Computed values

Crystal & Space group & System & Method & Remark & E$_{surf}$ [J/m²] \\
\hline
tetragonal RuRh$_{8}$ (100) surface & I4/mmm, No. 139 & 8.0 Å thick film & r²SCAN & - & 2.62 \\
Pd2Cu7 & P-31m & (11-20) surface, 9.0 Å film & r²SCAN & - & 1.71 \\
kesterite ZnAg2GeS4 (101) surface & I-4 & - & r2SCAN+rVV10 & - & 0.56 \\
cubic Ca$_{3}$ZnTe$_{4}$ (310) surface & P-43m, No. 215 & - & r2SCAN+rVV10 & - & 0.46 \\
Cu2SiSe3 & Cc & (13-3) surface & r2SCAN+rVV10 & may be polar & 0.52 \\
hexagonal LaNi$_{2}$Ga (10-10) surface & P6$_{3}$/mmc, No. 194 & 14.4 Å thick film & HSE & doubtful: it includes the strain energy of another functional's geometry & 1.57 \\
orthorhombic In$_{3}$AsSe$_{2}$S (010) surface & Pmn2$_{1}$, No. 31 & - & r2SCAN+rVV10 & - & 0.63 \\
monoclinic RbO$_{2}$F$_{2}$ (010) surface & C2/m, No. 12 & 8.8 Å thick film & GGA-PBEsol & doubtful: the cells may be in different spin or electronic states, so their differences needn't come from the stated change & -0.02 \\
orthorhombic Y$_{2}$Ga (201) surface & Pnma, No. 62 & - & r2SCAN+rVV10 & - & 1.26 \\
LiGdTe2 & P3m1 & (01-12) surface & r²SCAN & - & 0.35 \\
Mg2Ru2O7 & I4122 & (111) surface & r²SCAN & may be polar & 1.23 \\
tetragonal Ta$_{4}$NbGe$_{3}$ (211) surface & I4/mcm, No. 140 & - & r²SCAN & - & 2.09 \\
orthorhombic KZnScTe$_{3}$ (041) surface & Cmcm, No. 63 & - & r²SCAN & perhaps lowered by a distortion & 0.30 \\
orthorhombic Zr$_{2}$Al$_{3}$ (331) surface & Fdd2, No. 43 & - & r²SCAN & - & 1.91 \\
cubic Ti$_{6}$Pd$_{7}$Al$_{16}$ (110) surface & Fm-3m, No. 225 & - & r2SCAN+rVV10 & - & 1.84 \\
hexagonal TaNiB (20-21) surface & P-62m, No. 189 & without spin polarization & r²SCAN & - & 3.10 \\
NbP & P63/mmc & (20-23) surface & r²SCAN & - & 1.18 \\
orthorhombic CoNi$_{3}$Cu$_{2}$ (100) surface & Pmn2$_{1}$, No. 31 & 3.7 Å thick film & HSE & doubtful: it includes the strain energy of another functional's geometry & 1.65 \\
orthorhombic tungsten semicarbide (121) surface & Pbcn, No. 60 & - & r²SCAN & - & 2.87 \\
Hf2Co17 & R-3m & (0001) surface & r²SCAN & - & 2.37 \\
tetragonal Pt$_{2}$PdSn (001) surface & P4/mmm, No. 123 & terminated by a half layer of PdSn over 2 Pt & r²SCAN & - & 1.60 \\
cubic IrRhIn$_{2}$ (110) surface & Fm-3m, No. 225 & 9.1 Å thick film & HISS+SOC & doubtful: it includes the strain energy of another functional's geometry & 1.37 \\
orthorhombic PbCdUO$_{6}$ (001) surface & Pmma, No. 51 & - & r²SCAN & - & 0.40 \\
tetragonal CdGaBO$_{4}$ (100) surface & I-4, No. 82 & - & r²SCAN & - & 1.59 \\